DFT-r2SCAN run on orthorhombic FeCo2Pt5 (space group Pbam, #55) finished: ΔEf = -0.20 eV per atom